DFT results

| Formula | Space group | Method | Remark | Result |
|---|---|---|---|---|
| Sr2ZnSbN | P21/m | HSE06 + SOC | - | intrinsic carrier density at 600 K 4.4e+15 per cm³; intrinsic carrier density at 900 K 2.2e+17 per cm³ |
| La3BiO4Se3 | Amm2 | r2SCAN + SOC | - | intrinsic carrier density at 900 K 2.3e+16 per cm³ |
| GeP3 | R-3m | HSE06 + SOC | - | intrinsic carrier density at 300 K 3.4e+21 per cm³; intrinsic carrier density at 600 K 3.4e+21 per cm³; intrinsic carrier density at 900 K 3.4e+21 per cm³ |
| ordered CdSe0.2S0.8 | R3m | r2SCAN + SOC | - | intrinsic carrier density at 600 K 3.5e+14 per cm³; intrinsic carrier density at 900 K 2.4e+16 per cm³ |
| Mg2HfTiN4 | P2/m | r2SCAN + SOC | The undoped crystal's own electrons and holes change the coefficient by 10 μV/K or more up to 10¹⁸ per cm³ at 900 K, and the second set's often at heavier doping and lower temperature too. Those values hang on the gap, and on giving electrons and holes the same relaxation time. r2SCAN usually makes a gap too narrow. HSE06 gives these bands a gap of 1.54 eV | intrinsic carrier density at 600 K 1.3e+16 per cm³; intrinsic carrier density at 900 K 5.3e+17 per cm³ |
| Ga2Se5 | I4/m | r2SCAN + SOC | - | intrinsic carrier density at 900 K 3.3e+15 per cm³ |
| Ba2ZnN2 | I4/mmm | r2SCAN + SOC | The undoped crystal's own electrons and holes change the coefficient by 10 μV/K or more up to 10¹⁸ per cm³ at 600 K and up to 10¹⁹ at 900 K, and the second set's often at heavier doping and lower temperature too. Those values, of which some even have their sign reversed, hang on the gap, and on giving electrons and holes the same relaxation time. r2SCAN usually makes a gap too narrow. HSE06 gives these bands a gap of 1.21 eV | intrinsic carrier density at 600 K 2.1e+17 per cm³; intrinsic carrier density at 900 K 4e+18 per cm³ |
| NaTaN2 | R-3m | r2SCAN + SOC | - | intrinsic carrier density at 900 K 1e+16 per cm³ |
| Y3WB7 | Cmcm | HSE06 + SOC | - | intrinsic carrier density at 300 K 2e+20 per cm³; intrinsic carrier density at 600 K 3.3e+20 per cm³; intrinsic carrier density at 900 K 5.2e+20 per cm³ |
| Ag3In(AsO4)2 | C2/m | r2SCAN + SOC | The undoped crystal's own electrons and holes change the coefficient by 10 μV/K or more up to 10¹⁸ per cm³ at 600 K and up to 10¹⁹ at 900 K, and the second set's often at heavier doping and lower temperature too. Those values, of which some even have their sign reversed, hang on the gap, and on giving electrons and holes the same relaxation time. r2SCAN usually makes a gap too narrow. HSE06 gives these bands a gap of 2.00 eV | intrinsic carrier density at 600 K 5.1e+16 per cm³; intrinsic carrier density at 900 K 1.3e+18 per cm³ |
| ordered GeSe0.75S0.25 | P-1 | HSE06 + SOC | - | intrinsic carrier density at 900 K 2.2e+16 per cm³ |
| Ca3Cu2Zn2P4 | P-3m1 | HSE06 + SOC | - | intrinsic carrier density at 600 K 1.4e+17 per cm³; intrinsic carrier density at 900 K 2.1e+18 per cm³ |